First-principles data

When ilmenite CdTiO3 (space group R-3) is calculated with r²SCANh, the cell volume V (hexagonal axes) is 351.6 Å³ and the number of formula units Z is 6. When CaBi2Te4 (space group R-3m) is calculated with vdW-DF-cx, the unit cell volume (hexagonal axes, 21 atoms) is 702.7 Å³. We ran r²SCAN+rVV10 on Cu3VTe2Se2 (space group Cmm2) and found that its unit cell volume (Z = 2) is 369.1 Å³ and its volume per atom is 23.07 Å³. When Co2Au2GaSb (space group P-6m2) is calculated with MACE-MPA-0 (machine-learned potential), the cell volume (Z = 1) is 94.00 Å³. We ran PET-OMat-S (machine-learned potential) on InP (space group P-6m2) and found that its unit cell volume (Z = 1) is 44.45 Å³ and its volume per atom is 22.22 Å³. When Ba2RuNbO6 (space group P4/mmm) is calculated with vdW-DF2, the unit cell volume is 146.0 Å³ and the number of formula units Z is 1. We ran PW91 on W2MoSi6 (space group C222) and found that its volume of the conventional unit cell is 245.9 Å³ and its number of atoms in the cell is 18. When AgLiMnS2 (space group I-4m2) is calculated with DFT-PBEsol (remark: not the ground state), the unit-cell volume is 169.4 Å³, the number of formula units Z is 2 and the volume per atom is 16.94 Å³. We ran N12 on LiCa2CuO4 (space group P4/mmm) and found that its unit cell volume is 89.97 Å³ and its number of formula units Z is 1. We ran EAM (force field) on γ′-Ni3Al (space group Pm-3m) and found that its unit-cell volume is 48.47 Å³ and its number of formula units Z is 1. We ran DFT-r2SCAN on GeSi7 (space group Amm2) and found that its unit-cell volume (16 atoms) is 326.4 Å³. We ran DFT-r2SCAN on FeMnO3 (space group R-3) and found that its unit cell volume (hexagonal axes, 30 atoms) is 294.8 Å³. We ran PBE0 on ReB4 (space group P63/mmc) and found that its conventional cell volume is 79.10 Å³ and its number of atoms in the cell is 10. When CoIrPt4 (space group C2/m) is calculated with SOGGA11, the unit cell volume is 174.6 Å³ and the number of atoms in the cell is 12. We ran r²SCAN+rVV10 on MgTeO4 (space group Cmmm) and found that its cell volume V is 132.0 Å³ and its number of formula units Z is 2. We ran DFT-r2SCAN on Bi2O2S (space group P-3m1) and found that its unit cell volume (5 atoms) is 92.42 Å³. We ran DFT-r2SCAN on ScGaO3 (space group C2/m) and found that its volume of the unit cell (Z = 4) is 235.6 Å³. We ran DFT-r2SCAN on chalcostibite CuSbS2 and found that its unit-cell volume (Z = 4) is 334.7 Å³ and its volume per atom is 20.92 Å³. When Tl2RuCl2Br4 (space group C2/m) is calculated with DFT-PBEsol, the volume of the conventional unit cell is 485.2 Å³, the number of formula units Z is 2 and the volume per atom is 26.96 Å³. When Sc5Mg2Fe2 (space group Cmce) is calculated with DFT-r2SCAN, the volume of the conventional unit cell is 781.9 Å³, the number of atoms in the cell is 36 and the volume per atom is 21.72 Å³. We ran SevenNet-l3i5 (machine-learned potential) on Ge2SeTe (space group Cm) and found that its unit cell volume (8 atoms) is 208.6 Å³. We ran PET-OMat-S (machine-learned potential) on La3V2N6 (space group I4/mmm) and found that its cell volume V is 306.9 Å³ and its number of atoms in the cell is 22. When GaAl2In2BP6 (space group Cm) is calculated with GFN1-xTB (tight binding), the unit cell volume (24 atoms) is 509.2 Å³ and the volume per atom is 21.22 Å³. We ran PET-OMAD-S (machine-learned potential) on HgSe (space group P42/mnm) and found that its conventional cell volume (8 atoms) is 243.1 Å³ and its volume per atom is 30.39 Å³.